DFT results

When Pb₂HgZnS₄ in No. 160 is calculated with r2SCAN, the unit-cell volume (hexagonal axes, 24 atoms) is 676.4 Å³.
We ran MACE-MPA-0 (machine-learned potential) on CdZnS₂ in No. 187 and found that its conventional cell volume is 90.69 Å³ and its number of atoms in the cell is 4.
We ran r2SCAN on LuPtB₃ in No. 63 and found that its cell volume V is 214.6 Å³, its number of atoms in the cell is 20 and its volume per atom is 10.73 Å³.
We ran r2SCAN on Ce₅YP₆ in No. 12 and found that its conventional cell volume is 610.1 Å³, its number of atoms in the cell is 24 and its volume per atom is 25.42 Å³.
When Cu₂TeBr₆ in No. 148 is calculated with rVV10, the volume of the unit cell (hexagonal axes, Z = 3) is 770.9 Å³.
When bromine monochloride in No. 91 is calculated with r2SCAN+D4, the unit-cell volume (Z = 4) is 246.2 Å³ and the volume per atom is 30.77 Å³.
When tungsten mononitride in No. 194 is calculated with SevenNet-l3i5 (machine-learned potential), the unit cell volume (4 atoms) is 40.58 Å³.
When Sr₂OF₂ in No. 65 is calculated with PBE, the unit cell volume is 178.8 Å³ and the number of atoms in the cell is 10.
When zinc-blende cadmium oxide is calculated with PBE, the unit cell volume (Z = 4) is 136.9 Å³.
We ran r2SCAN on Ca5Mg in P-6m2 and found that its unit-cell volume (6 atoms) is 240.4 Å³ and its volume per atom is 40.07 Å³.
We ran HSE06 on ZrScGa₄ in No. 191 and found that its unit cell volume (Z = 1) is 105.8 Å³.
We ran r2SCAN on Ba₄CaZr₅O₁₅ in No. 123 and found that its cell volume V (25 atoms) is 366.8 Å³.